{"compound": "C14 Cr₂Ti", "method": "rev-vdW-DF2", "rigidity modulus μ of the isotropic aggregate [GPa]": 70.1, "E_iso [GPa]": 189, "isotropic Poisson ratio ν": 0.347, "second-order elastic constant C11 [GPa]": 322, "second-order elastic constant C12 [GPa]": 148, "second-order elastic constant C13 [GPa]": 154}